Simulation summary

1. PtY4Te3 (space group #65): r2SCAN+rVV10 Te 5p orbital occupancy per atom 4.6, occupied Te 5p band centre relative to E_F -3.99 eV
2. Sc5Co4Rh (space group P4/mmm): r2SCAN Sc 3d orbital occupancy per atom 2.0, occupied Sc 3d band centre relative to E_F -1.98 eV, Co 3d orbital occupancy per atom 7.9, occupied Co 3d band centre relative to E_F -1.86 eV, Rh 4d orbital occupancy per atom 8.4, occupied Rh 4d band centre relative to E_F -2.83 eV
3. Fr2NaCeBr6 (space group Fm-3m): r2SCAN+U Ce 5d orbital occupancy per atom 1.7, Ce 4f orbital occupancy per atom 1.2, DOS-weighted average of E − E_VBM over occupied Ce 4f states -0.17 eV, Br 4p orbital occupancy per atom 5.6, DOS-weighted average of E − E_VBM over occupied Br 4p states -2.34 eV
4. FeMgAs (space group #129): r2SCAN Fe 3d orbital occupancy per atom 6.8, occupied Fe 3d band centre relative to E_F -3.06 eV, As 4s orbital occupancy per atom 1.7, occupied As 4s band centre relative to E_F -12.14 eV, As 4p orbital occupancy per atom 4.6, occupied As 4p band centre relative to E_F -4.19 eV
5. RuRhNiO6 (space group #163): r2SCAN+U Ni 3d orbital occupancy per atom 8.1, DOS-weighted average of E − E_VBM over occupied Ni 3d states -3.04 eV, Rh 4d orbital occupancy per atom 6.8, DOS-weighted average of E − E_VBM over occupied Rh 4d states -3.72 eV, Ru 4d orbital occupancy per atom 5.6, DOS-weighted average of E − E_VBM over occupied Ru 4d states -3.87 eV
6. Zr6MoAg (space group I4/mmm): r2SCAN Zr 4d orbital occupancy per atom 3.1, occupied Zr 4d band centre relative to E_F -1.34 eV, Mo 4d orbital occupancy per atom 5.5, occupied Mo 4d band centre relative to E_F -1.34 eV, Ag 4d orbital occupancy per atom 9.7, occupied Ag 4d band centre relative to E_F -5.52 eV
7. LaPtP (space group P63/mmc): r2SCAN La 5d orbital occupancy per atom 2.0, occupied La 5d band centre relative to E_F -3.33 eV, La 4f orbital occupancy per atom 0.2, occupied La 4f band centre relative to E_F -2.34 eV, Pt 5d orbital occupancy per atom 8.9, occupied Pt 5d band centre relative to E_F -3.88 eV
8. BiRhBaSb (space group #63): r2SCAN+rVV10 Bi 6p orbital occupancy per atom 3.8, occupied Bi 6p band centre relative to E_F -2.50 eV, Sb 5s orbital occupancy per atom 1.6, occupied Sb 5s band centre relative to E_F -9.82 eV, Sb 5p orbital occupancy per atom 3.6, occupied Sb 5p band centre relative to E_F -3.31 eV
9. PuLiRb2Br5 (space group #36): r2SCAN+U Br 4p orbital occupancy per atom 5.6, DOS-weighted average of E − E_VBM over occupied Br 4p states -4.86 eV
10. PbCeAg2Cl8 (space group P2/m): r2SCAN+rVV10 Ag 4d orbital occupancy per atom 9.9, DOS-weighted average of E − E_VBM over occupied Ag 4d states -1.99 eV, Pb 6s orbital occupancy per atom 2.0, DOS-weighted average of E − E_VBM over occupied Pb 6s states -6.55 eV, Pb 6p orbital occupancy per atom 1.2, Ce 5d orbital occupancy per atom 1.9
11. LaCeMo2O8 (space group I-4): r2SCAN+U La 5d orbital occupancy per atom 1.1, DOS-weighted average of E − E_VBM over occupied La 5d states -5.47 eV, La 4f orbital occupancy per atom 0.2, DOS-weighted average of E − E_VBM over occupied La 4f states -4.47 eV, Ce 5d orbital occupancy per atom 1.1, DOS-weighted average of E − E_VBM over occupied Ce 5d states -5.49 eV
12. RhZrLa (space group #129): r2SCAN Rh 4d orbital occupancy per atom 8.3, occupied Rh 4d band centre relative to E_F -2.94 eV
13. PdIr2Mg8 (space group #71): r2SCAN Ir 5d orbital occupancy per atom 8.9, occupied Ir 5d band centre relative to E_F -2.25 eV, Pd 4d orbital occupancy per atom 9.7, occupied Pd 4d band centre relative to E_F -3.21 eV
14. PdB2O4 (space group #122): r2SCAN Pd 4d orbital occupancy per atom 8.6, DOS-weighted average of E − E_VBM over occupied Pd 4d states -1.59 eV, B 2p orbital occupancy per atom 1.1, DOS-weighted average of E − E_VBM over occupied B 2p states -7.23 eV, O 2p orbital occupancy per atom 4.9, DOS-weighted average of E − E_VBM over occupied O 2p states -5.10 eV
15. TiYGe (space group #139): r2SCAN Y 4d orbital occupancy per atom 2.1, occupied Y 4d band centre relative to E_F -1.82 eV, Ti 3d orbital occupancy per atom 2.8, occupied Ti 3d band centre relative to E_F -1.47 eV, Ge 4s orbital occupancy per atom 1.4, occupied Ge 4s band centre relative to E_F -8.61 eV
16. In2Ra3O5Br2 (space group #139): r2SCAN In 5s orbital occupancy per atom 0.6, DOS-weighted average of E − E_VBM over occupied In 5s states -4.86 eV, In 5p orbital occupancy per atom 0.8, DOS-weighted average of E − E_VBM over occupied In 5p states -2.82 eV, O 2p orbital occupancy per atom 5.2, DOS-weighted average of E − E_VBM over occupied O 2p states -1.40 eV